Calculated properties

crystal	space group	theory	bulk modulus [GPa]	measured
ZrHfCrC	P-6m2	SevenNet-l3i5 (machine-learned potential)	137	-
olivine-type NaErGeO$_{4}$	-	r2SCAN	101	-
sphalerite ZnTe	-	AFQMC	49	bulk modulus = 51 GPa (cubic ZnS type, mean cation polyhedral modulus, equals crystal's by symmetry)
Fe$_{9}$ZnAl$_{17}$	I4mm	r2SCAN	123	-
Fe$_{2}$Pd$_{9}$Ag	P4/mmm	r2SCAN	174	-
SrVSeO$_{6}$	P$\bar{3}$1c	r2SCAN	113	-
Hf(CN$_{2}$)$_{2}$	Pbcn	r2SCAN	57	-
Y2FeGa6	Fm-3m	r2SCAN	84	-
Zr$_{8}$Zn	I4/mmm	r2SCAN	91	-
Ta$_{9}$Nb$_{2}$	C2/m	r2SCAN	197	-
Sn$_{2}$BiSb	R$\bar{3}$m	r2SCAN+rVV10	58	-
CuC$_{2}$S$_{2}$O$_{6}$F$_{6}$	P$\bar{1}$	r2SCAN+rVV10	21	-
Ti$_{2}$PtNiAl$_{2}$	P$\bar{6}$m2	EAM (force field)	100	-
K$_{2}$UO$_{4}$	I4/mmm	r2SCAN	67	-
MnCo$_{2}$Pt$_{8}$	C2/m	r2SCAN	225	-
Sr$_{2}$AgZnF$_{8}$	P$\bar{1}$	r2SCAN	51	-
Ag4Mg8ZnAl3Te16	P-4m2	r2SCAN	41	-
KGdPo$_{2}$	P6$_{3}$/mmc	PBEsol	26	-
CaYAgSe$_{3}$	P2$_{1}$/m	r2SCAN+rVV10	53	-
Sr$_{6}$Mn$_{3}$FeO$_{14}$	Amm2	r2SCAN+U	145	-
Cd$_{5}$SSe$_{3}$Te	R3m	PBEsol	50	-
KHSO$_{5}$·H$_{2}$O	C2/c	r2SCAN+rVV10	26	-
Y2PtGeRu2O12	P312	r2SCAN+rVV10	174	-
Ga$_{4}$AlP$_{2}$As$_{3}$	Imm2	PET-MAD-S 1.6 (machine-learned potential)	69	-
Al$_{4}$HfCSe$_{6}$	F$\bar{4}$3m	r2SCAN	76	-
C$_{22}$H$_{24}$CuN$_{6}$O$_{10}$	P$\bar{1}$	r2SCAN+rVV10	19	-
ThC	C2/m	r2SCAN	92	ThC (Fm-3m): bulk modulus = 109 GPa
RbGeIO$_{6}$	P312	r2SCAN	62	-
LaPdBi	F-43m	r2SCAN	75	-
CaYPtGa	Amm2	r2SCAN	67	-
Hf$_{6}$NbN$_{7}$	R$\bar{3}$	r2SCAN	284	-
V$_{2}$WPt$_{8}$	C2/m	r2SCAN	261	-